Q: What does r2SCAN+rVV10 give for CH3NH3InCl3 (space group Pm, no. 6)?
A: The N–H nearest-neighbor distance is 1.02 angstrom, the H–C nearest-neighbor distance is 1.09 angstrom, the H–Cl nearest-neighbor distance is 2.31 angstrom and the In–Cl nearest-neighbor distance is 2.66 angstrom.

Q: What does HSE06+D3 give for an atomically thin sheet of NaH3O2 (space group Pbca, no. 61) (1 layer)?
A: The cleaving energy is 0.40 J/m2.

Task: estimate the HSE result for boron monoarsenide (space group F-43m, no. 216).
Answer: calculated energy gap including spin-orbit interaction 1.76 eV
In experiments on it, the band gap is 1.82 eV (zincblende).

Q: What does r2SCAN with HSE06 band edges give for a F-on-O substitution (F_O) in hexaboron monoxide (space group R-3m, no. 166)?
A: The no. of unpaired e⁻ (charge +1) is 0.00, the no. of unpaired e⁻ (charge 0) is 1 and the no. of unpaired e⁻ (charge -1) is 0.00.

Task: estimate the r²SCAN result for Y2NiGaGe5 (space group Amm2).
Answer: imaginary dielectric function ε2 (interband only) at 3 eV 15 and imaginary dielectric function ε2 (interband only) at 5 eV 9.5

Q: What does r²SCAN give for Na2Sn(PO4)2 (space group P-3, no. 147)?
A: The V/N is 13.3 Å³/atom.

Task: estimate the r²SCAN result for Eu2Au3Al4Si2 (space group Cmmm).
Answer: electric field gradient Vzz at Eu 5.03 ×10²¹ V/m², magnitude of the Eu quadrupole coupling constant 110 MHz, highest-frequency Eu NQR line 32.9 MHz and electric field gradient Vzz at Si 2.74 ×10²¹ V/m²

Q: What does r²SCAN give for indium trifluoride (space group R-3c, no. 167) (at 300 K)?
A: The phonon thermal conductivity (κph) is 4.9 W m-1 K-1, the κ_lat without phonon-isotope scattering is 5.0 W m-1 K-1, the lattice contribution to the thermal conductivity with 100 nm grains is 4.0 W m-1 K-1, the lattice thermal diffusivity (D_lat) is 2.1 mm²/s, the isochoric heat capacity per unit volume is 2.39 MJ/(m³ K) and the heat-capacity-weighted anharmonic phonon linewidth as a percentage of frequency is 3.9.

Task: estimate the PBEsol+DMFT result for MnNi5Ga6 (space group Immm, no. 71) (+2% biaxial strain in the (001) plane) (remark: not the ground state).
Answer: largest long-lived d-shell local moment in the paramagnetic state 2.137 Bohr magnetons and largest instantaneous d-shell magnetic moment 2.698 Bohr magnetons

Q: What does r²SCAN give for SmAgO2 (space group R-3m, no. 166)?
A: The bulk modulus K is 111 GPa.

Task: estimate the r2SCAN+rVV10 result for Ca4InN (space group Cmcm, no. 63).
Answer: density of states at the Fermi level 0.35 per eV per atom

Task: estimate the r²SCAN result for Ca2Ir2P (space group C2/c).
Answer: 11 component of the elastic stiffness tensor in Voigt notation 174 GPa, 12 component of the elastic stiffness tensor in Voigt notation 83.5 GPa, 13 component of the elastic stiffness tensor in Voigt notation 98.5 GPa, 22 component of the elastic stiffness tensor in Voigt notation 119 GPa, 23 component of the elastic stiffness tensor in Voigt notation 57.9 GPa and 33 component of the elastic stiffness tensor in Voigt notation 178 GPa

Task: estimate the r²SCAN result for In4Sn3O12 (space group P1, no. 1).
Answer: % change in a per 1% change in cell volume 0.24, per cent change in b-axis length for a unit-cell volume change of 1 per cent 0.36 and linear strain along c (%) per 1% increase in volume 0.41

Q: What does r2SCAN+U give for a random alloy of YV0.75Cr0.25O3 (space group Pnma)?
A: The heat of mixing is 1.9 meV/atom, the alloy interaction parameter is 0.051 eV per shared site, the net magnetic spin moment μ_spin is 0.45 μB/atom, the crystallographic density Dx is 5.57 g/cm³ and the volume in excess of the Vegard's law prediction is 0.1 %.

Task: estimate the TM result for HfTiNb2Ge2 (space group I4mm, no. 107) (remark: doubtful: it includes the strain energy of another functional's geometry).
Answer: ΔEf -0.67 eV per atom

Q: What does r²SCAN give for Th2Rh6B (space group Fm-3m)?
A: The Th magnetic moment is -0.03 Bohr magnetons and the Rh magnetic moment is 0.17 Bohr magnetons.

Task: estimate the r²SCAN result for La2Ir4BiSb3 (space group P-4m2, no. 115).
Answer: number of 5d electrons per lanthanum atom in filled states 2.2, DOS-weighted average of E − EF over occupied La 5d states -2.56 eV, number of 4f electrons per lanthanum atom in filled states 0.2, DOS-weighted average of E − EF over occupied La 4f states -1.82 eV, number of 5d electrons per iridium atom in filled states 8.2 and DOS-weighted average of E − EF over occupied Ir 5d states -2.85 eV

Task: estimate the r2SCAN+rVV10 result for Fd-3m HfW2(100) on P63mc BeO(10-10), fit 3.
Answer: minimum distance across the interface d_min 2.15 angstrom and interfacial dipole energy 0.590 eV

Task: estimate the r²SCAN result for CsLu2F8 (space group Cmmm, no. 65).
Answer: electron effective mass me* along the c direction 1.7 mₑ

Q: What does r²SCAN give for Pd6Sb2Se (space group P-62m, no. 189)?
A: The real part of the dielectric function at 633 nm is -3.2 and the imaginary part of the dielectric function at 633 nm is 17.

Task: estimate the r²SCAN result for CePd2Ge (space group Pnma, no. 62).
Answer: partial DOS of Ce 5d states at EF per eV and Ce atom 0.51, partial DOS of Ce 4f states at EF per eV and Ce atom 0.99, partial DOS of Pd 4d states at EF per eV and Pd atom 0.19, partial DOS of Ge 4s states at EF per eV and Ge atom 0.019 and partial DOS of Ge 4p states at EF per eV and Ge atom 0.44

Task: estimate the HSE06 + SOC result for electron transport in MgHg4Se5 (space group I-4m2, no. 119).
Answer: absolute Seebeck coefficient S(T = 900 K) at doping level N = 1e+18 cm⁻³ -175 uV/K and absolute Seebeck coefficient S(T = 900 K) at doping level N = 1e+19 cm⁻³ -125 uV/K

Q: What does r²SCAN give for strontium metaphosphate (space group P2_1/c, no. 14)?
A: The convex hull distance ΔE_hull is 7 meV/atom, the cohesive energy is 5.57 eV per atom and the crystallographic density Dx is 3.19 g/cm³.
As measured, SrP2O6 (amorphous) has a density of 3.15 g/cm³ (melt-quenched glass).

Q: What does r²SCAN give for V3GeC (space group Cmcm)?
A: The shear modulus G is 106 GPa and the E-modulus is 272 GPa.